Calculations on MoZn2Al (space group P4/mmm) (+4.5% shear strain between [100] and [001]) with PET-OMAD-S (machine-learned potential) yield a lowest q = 0 optical phonon frequency ν_opt (minus sign if imaginary) of 164.5 1/cm.
With HISS, we obtain for BaGe2 (space group P-3m1) (on the lattice of BaSi2) a lowest q = 0 optical phonon frequency ν_opt (minus sign if imaginary) of 112.1 1/cm.
With GGA-PBEsol, we obtain for WMo4 (space group R-3m) a lowest q = 0 optical phonon frequency ν_opt (minus sign if imaginary) of 176.9 1/cm.
Calculations on SnSeTe (space group C2/m) with GGA-PBEsol yield a lowest q = 0 optical phonon frequency ν_opt (minus sign if imaginary) of 42.39 1/cm.
Calculations on hexagonal LiO (space group P63/mmc) (-0.8% biaxial strain in the (0001) plane) with GGA-PBEsol yield a lowest q = 0 optical phonon frequency ν_opt (minus sign if imaginary) of 135.2 1/cm and a κph(300 K) perpendicular to the c axis of 7.659 W m⁻¹ K⁻¹.
With r2SCAN meta-GGA, we obtain for VFe4AlPb2 (space group R-3m) a lowest q = 0 optical phonon frequency ν_opt (minus sign if imaginary) of 90.89 1/cm.
Calculations on VSi4C5 (space group P3m1) with GGA-PBEsol yield a lowest q = 0 optical phonon frequency ν_opt (minus sign if imaginary) of 101.4 1/cm.
With HSE06 hybrid DFT, we obtain for MgHfZnGa (space group Pmmm) (+0.75% biaxial strain in the (010) plane) a lowest q = 0 optical phonon frequency ν_opt (minus sign if imaginary) of 121.5 1/cm.
Calculations on NaRhS2 (space group P-3m1) (-1% uniaxial strain along [11-20]) with GGA-PBEsol yield a lowest q = 0 optical phonon frequency ν_opt (minus sign if imaginary) of 124.2 1/cm.
Calculations on Ba2SrAs2 (space group P-3m1) (+1.5% biaxial strain in the (0001) plane, other dimensions held) with PET-OMAD-S (machine-learned potential) yield a lowest q = 0 optical phonon frequency ν_opt (minus sign if imaginary) of 66.18 1/cm.
Calculations on ZrO2 (space group P4_2/nmc) (+1% uniaxial strain along [100]) with r2SCAN meta-GGA yield a lowest q = 0 optical phonon frequency ν_opt (minus sign if imaginary) of 73.75 1/cm, an orientation-averaged phonon thermal conductivity at room temperature of 5.049 W m⁻¹ K⁻¹, a κph(300 K) perpendicular to the c axis of 5.626 W m⁻¹ K⁻¹, a κL,c(300 K) of 3.896 W m⁻¹ K⁻¹ and a mean κ_lat of the monoisotopic crystal at room temperature of 5.065 W m⁻¹ K⁻¹. In experiments on unstrained ZrO2 (P42/nmc), the thermal conductivity is 2.3 W/(m K) (TZP ceramic). In experiments on unstrained ZrO2 (tetragonal, P42/nmc), the thermal conductivity is 2.5 W/(m K) (ceramic, 293 K, Y2O3-stabilised (Y-TZP)).
With r2SCAN meta-GGA, we obtain for TaNbCo2Si2 (space group P-4m2) (+1.5% biaxial strain in the (001) plane) a lowest q = 0 optical phonon frequency ν_opt (minus sign if imaginary) of 145.8 1/cm, a mean clamped-ion dielectric constant of 19.33 and a direction-averaged n(0) of 4.396.
With GGA-PBEsol, we obtain for Ba2Zn2SiGa (space group P-6m2) a lowest q = 0 optical phonon frequency ν_opt (minus sign if imaginary) of 57.66 1/cm, a phonon resistivity ρph perpendicular to c at room temperature of 42.28 μΩ·cm, a ρph(300 K) along c of 607.5 μΩ·cm, an electron-phonon interaction constant lambda of 0.469 and an electron MFP at room temperature of 3.949 nm.
With vdW-DF-C09, we obtain for KScPo2 (space group P6_3/mmc) a lowest q = 0 optical phonon frequency ν_opt (minus sign if imaginary) of 21.17 1/cm.
Calculations on Cs2KAuF6 (space group Fm-3m) (on the lattice of Cs2KCuF6) with HSEsol (remark: doubtful: a missing or small moment may come from starting with too little spin, or none) yield a lowest q = 0 optical phonon frequency ν_opt (minus sign if imaginary) of -2393 1/cm.
Calculations on LiC2HO2 (space group P-1) with r2SCAN meta-GGA yield a lowest q = 0 optical phonon frequency ν_opt (minus sign if imaginary) of 108.3 1/cm, a mean clamped-ion dielectric constant of 2.656 and a direction-averaged n(0) of 1.630.
Calculations on Rh2CoCu2Al5 (space group Amm2) with GGA-PBEsol yield a lowest q = 0 optical phonon frequency ν_opt (minus sign if imaginary) of 28.27 1/cm.
Calculations on AgAuCuNbTe4 (space group P222) with HSE06 hybrid DFT yield a lowest q = 0 optical phonon frequency ν_opt (minus sign if imaginary) of 40.33 1/cm.
With HSE06 hybrid DFT, we obtain for hexagonal close-packed Ti (+1.5% shear strain between [11-20] and [1-100]) a lowest q = 0 optical phonon frequency ν_opt (minus sign if imaginary) of 67.92 1/cm.
Calculations on Cu3VSe3Te (space group R3m) (on the lattice of Cu3VS3Te) with PET-OMAD-S (machine-learned potential) yield a lowest q = 0 optical phonon frequency ν_opt (minus sign if imaginary) of 63.02 1/cm.
Calculations on ZrV2B6 (space group P6/mmm) with GGA-PBEsol yield a lowest q = 0 optical phonon frequency ν_opt (minus sign if imaginary) of 254.6 1/cm, a phonon resistivity ρph perpendicular to c at room temperature of 10.86 μΩ·cm, a ρph(300 K) along c of 9.400 μΩ·cm, an electron-phonon interaction constant lambda of 0.291 and an electron MFP at room temperature of 10.03 nm.
Calculations on PtNi2Ga (space group P4/mmm) with GGA-PBEsol yield a lowest q = 0 optical phonon frequency ν_opt (minus sign if imaginary) of 115.7 1/cm.
Calculations on Zn2SnS2Se (space group P3m1) with DFT-LDA yield a lowest q = 0 optical phonon frequency ν_opt (minus sign if imaginary) of 10.35 1/cm.
Calculations on Cr6AlSi (space group P4/mmm) with GGA-PBEsol (remark: doubtful) yield a lowest q = 0 optical phonon frequency ν_opt (minus sign if imaginary) of 175.9 1/cm.
With r2SCAN meta-GGA, we obtain for wurtzite BeO a lowest q = 0 optical phonon frequency ν_opt (minus sign if imaginary) of 338.3 1/cm, an orientation-averaged phonon thermal conductivity at room temperature of 355.4 W m⁻¹ K⁻¹, a κph(300 K) perpendicular to the c axis of 358.4 W m⁻¹ K⁻¹, a κL,c(300 K) of 349.3 W m⁻¹ K⁻¹ and a mean κ_lat of the monoisotopic crystal at room temperature of 363.6 W m⁻¹ K⁻¹. When it is measured, the thermal conductivity is 250 W/(m K) (wurtzite, ceramic), the thermal conductivity is 370 W/(m K) (bromellite, in the basal plane) and the thermal conductivity is 272 W/(m K) (ceramic, 300 K, 2% porosity).
With SevenNet-l3i5 (machine-learned potential), we obtain for Ca2N2S (space group C2/c) a lowest q = 0 optical phonon frequency ν_opt (minus sign if imaginary) of 110.0 1/cm.
With GGA-PBEsol, we obtain for CaAl2Ge2 (space group P-3m1) (on the lattice of YAl2Ge2) a lowest q = 0 optical phonon frequency ν_opt (minus sign if imaginary) of 90.37 1/cm.
With r2SCAN meta-GGA, we obtain for NaLi2InP2 (space group P-3m1) a lowest q = 0 optical phonon frequency ν_opt (minus sign if imaginary) of 27.51 1/cm.
Calculations on W2NiAl3 (space group R-3m) (on the lattice of Ta2NiAl3) with r2SCAN meta-GGA (remark: doubtful) yield a lowest q = 0 optical phonon frequency ν_opt (minus sign if imaginary) of 94.00 1/cm.
Calculations on In3Ga2P4Sb (space group R3m) (+1.6% biaxial strain in the (0001) plane) with N12 yield a lowest q = 0 optical phonon frequency ν_opt (minus sign if imaginary) of 26.24 1/cm.
Calculations on NiCu4 (space group I4/m) with r2SCAN meta-GGA yield a lowest q = 0 optical phonon frequency ν_opt (minus sign if imaginary) of 168.3 1/cm.
With GGA-PBEsol, we obtain for Ca3W2As6 (space group I4/mmm) a lowest q = 0 optical phonon frequency ν_opt (minus sign if imaginary) of -123.9 1/cm.